| Crystal | Space group | expt. | Functional | Heat of formation [eV atom⁻¹] |
|---|---|---|---|---|
| Zn₂CrN₃ | Cmc2₁, #36 | - | DFT-r2SCAN | -0.29 |
| Mg₂Au₉ | C2/m, #12 | - | DFT-r2SCAN | -0.30 |
| PrRu4P12 | Im-3 | - | revTPSS | -0.66 |
| Ca3Pd2Al3 | Pnma | - | DFT-r2SCAN | -0.60 |
| CsK₂VBr₈ | P2/m, #10 | - | r²SCAN+rVV10 | -1.42 |
| CaIr₂Zn₃ | P6/mmm, #191 | - | DFT-r2SCAN | -0.43 |
| Pb5O4 | C2/m | - | r²SCAN+rVV10 | -0.97 |
| K₃VO₃Se | P2₁/m, #11 | - | DFT-r2SCAN | -2.15 |
| Sm₂FeGe₄ | Amm2, #38 | - | PET-OMat-S (machine-learned potential) | -0.60 |
| In3Ga4AlP8 | Pm | - | PET-OMAD-S (machine-learned potential) | -0.32 |
| RaPtBr₃Cl₃ | Cm, #8 | - | DFT-HSE06 | -1.25 |
| BaRe2Os4B2 | I4/mmm | - | BEEF-vdW | -0.02 |
| Li₂GeSe₃ | Cc, #9 | - | DFT-PBEsol | -0.76 |
| MgPb₄Se₅ | R3̄m, #166 | - | DFT-HSE06 | -0.74 |
| LaLiIn5 | P4/mmm | - | DFT-PBEsol | -0.35 |
| Cs₂RaP₂O₆ | R3̄m, #166 | - | DFT-r2SCAN | -2.58 |
| AgGaPoSe | I212121 | - | r²SCAN+rVV10 | -0.28 |
| Sn₄Te₃S₂Se₃ | Cm, #8 | - | r²SCAN+D3(BJ) | -0.33 |
| NaPm(SO4)2 | P21/m | - | DFT-r2SCAN | -2.23 |
| CaAuCdGe₂ | I4̄m2, #119 | - | RPA@r²SCAN | -0.31 |
| CaZnGa₃ | I4̄m2, #119 | - | DFT-r2SCAN | -0.44 |
| β-niobium subcarbide | - | Nb2C (phase not stated): formation enthalpy = -186.3 kJ/mol (298 K) | DFT-r2SCAN | -0.57 |
| TiCl₄ (titanium(IV) chloride) | P2₁/c, #14 | - | r²SCAN-L | -1.79 |
| CuMgP2O7 | P21/c | - | r²SCAN+U | -2.40 |